C16H38I2N4O2 (P-1) by r²SCAN+rVV10 → compression modulus 13 GPa
AgTa2O6 (C2/m) by HSE → calculated smallest direct gap 2.05 eV, calculated energy gap including spin-orbit interaction 1.80 eV
ordered Ba0.5Ca0.5Rh2 (F-43m) by r²SCAN → optical reflectivity R at 450 nm 44 %, optical reflectivity R at 550 nm 68 %, optical reflectivity R at 633 nm 69 %, optical reflectivity R at 650 nm 70 %
Ir6VNb (P-6m2) by r²SCAN → formation enthalpy -0.60 eV atom⁻¹
Tl3Nd2ErSe6 (C2/m) by r²SCAN+rVV10 shifted to the HSE06 gap → long-wavelength refractive index 2.74, ε_inf 7.53, RI at 589 nm 3.02, static electronic birefringence 0.058, optical birefringence at 589 nm 0.076, threshold energy for direct absorption of 1 per micrometer 2.67 eV
LaNiPd2Ga4 (R-3m) by r²SCAN → absorption cross section per particle volume (C_abs/V) for a small sphere immersed in water, 400 to 700 nm 20 μm²/μm³, absorption cross section per particle volume (C_abs/V) for a small sphere immersed in water, 700 to 1350 nm 6.8 μm²/μm³
AuAs (P42/mmc) by r²SCAN → distance between the nearest gold and arsenic atoms 2.51 angstrom
MgK2H4 (I4/mmm) by PET-OMat-S+D3(BJ) (machine-learned potential) → lowest zone-center optical phonon frequency (negative if imaginary) 118.2 cm-1
ZrTaAlC (P63mc), O substituting for C, 12.5% O by r²SCAN → density of states N(E) averaged over approximately EF ± 0.4 eV 0.324 states/eV per atom
PtPd5Y6 (Cmmm) by r²SCAN → imaginary part of the interband dielectric function at 3 eV 5.2, imaginary part of the interband dielectric function at 5 eV 12
C4H4CoN2O10V4 (P21/m) by r²SCAN+rVV10 → Co atomic magnetic moment μ(Co) 2.48 Bohr magnetons
ordered IrGa0.5Al0.5 (P4/mmm) by r²SCAN → ħω_p 4.66 eV, √⟨v_F²⟩ 7.00 ×10⁵ m/s, ρ·λ 20.3 ×10⁻¹⁶ Ω m², minimum plasma energy ħω_p 4.37 eV, maximum Drude plasma frequency 4.80 eV, ρ × λ (best axis) 19.4 ×10⁻¹⁶ Ω m²
Al4In2As3Sb3 (P3m1) by vdW-DF2 → cell volume per atom 31.0 Å3/atom
Ga4CoRu3La2 (P-4m2), neutral vacant ruthenium site (site 1 of 3), 30-atom cell, chemical potentials of the pure elements by r²SCAN → formation energy 0.42 eV
InHfCu2 (Fm-3m) by r²SCAN → bulk resistivity at room temperature 13.0 μΩ·cm
CaMgF4 (I41/a) by DSH → calculated band-gap energy 13.29 eV
Zn2BaCs2S4 (C2/m) by SevenNet-0+D3(BJ) (machine-learned potential) → formation enthalpy -1.33 eV atom⁻¹
Sb2CrO2S3 (I4/mmm), spins alternating (110) planes by HSE → calculated band-gap energy 0.00 eV
alpha-samarium(III) sulfide, T = 300 K by r²SCAN → third-order anharmonic force in classically sampled thermal configurations as a percent of the harmonic force 16, percentage contribution of four-phonon processes to the scattering of heat-carrying phonons 5, wave-like tunneling share of κL in percent 8
MoW2Se6 (P-6m2) by r²SCAN+rVV10 and r²SCAN → centre of the most intense infrared absorption band 287 cm-1, intensity of the strongest infrared line 85.8 km/mol, IR intensity summed over all modes 149 km/mol, highest polar LO phonon frequency 355 cm-1
crystalline Y–Al2O3 interface, with 2 O/nm² at the interface by r²SCAN with HSE06 band edges (remark: a learned potential made the glass; doubtful) → φBp 5.161 eV
Sr2Ir3AuSb4 (P-4m2) by r²SCAN → imaginary part of the interband dielectric function at 3 eV 6.5, imaginary part of the interband dielectric function at 5 eV 8.6
TaRuP (Pnma) by HSE06+SOC → intrinsic σ/τ at room temperature 84 ×10¹⁸ per Ω m s, intrinsic σ/τ at 600 K 85 ×10¹⁸ per Ω m s, intrinsic σ/τ at 900 K 86 ×10¹⁸ per Ω m s
SnGe4S2Se3 (R3m), neutral vacant germanium site (site 1 of 4), 40-atom supercell by HSE → calculated largest gap near EF 0.233 eV, calculated gap between the highest occupied and lowest unoccupied levels 0.000 eV